| formula | symmetry | system | method | remark | result |
|---|---|---|---|---|---|
| wurtzite ZnO | P6₃mc, no. 186 | Hᵢ-Hᵢ complex | DFT-HSE06 | shallow levels aren't counted | upper limit of the stable charge-state range 2 e; lowest stable charge state 0 e |
| TiSnPb₂O₆ | Fm3̄m, no. 225 | - | DFT-r2SCAN | - | theoretical density 8.713 g/cm3; average nearest-neighbor distance 2.145 Å; unit-cell edge length a 8.021 Å; Sn-site bond length averaged over the 6 nearest neighbours 2.050 Å |
| L10 PdZn | P4/mmm | - | DFT-PBEsol | - | calculated band-gap energy 0.00 eV |
| K2Ni3F8 | C2/m | at 300 K | r2SCAN+U | - | heat-carrier mean free path (median) 23 nm; median group speed of heat-conducting phonon modes 2.3 km/s; thermal-conductivity-weighted median phonon lifetime 8.1 ps |
| AgNa₂PO₄ | I4̄2m, no. 121 | - | PET-MAD-S 1.6 (machine-learned potential) | without LO-TO splitting | highest-frequency Γ mode without LO–TO splitting 972 cm-1 |
| AcSrRbCl₆ | P3̄1c, no. 163 | - | r2SCAN+rVV10 | - | Cl 3p-band center vs. VBM (occupied states) -0.73 eV |
| WScN₃ | P2₁/m, no. 11 | Nb(W) center | r2SCAN with HSE06 band edges | - | (1-/3+) charge transition level above the VBM 0.70 eV; (1-/3+) charge transition level below the CBM 1.88 eV |
| NiSrSi₂ | Cmcm, no. 63 | - | DFT-r2SCAN | - | atomic volume 18.2 Å^3/atom |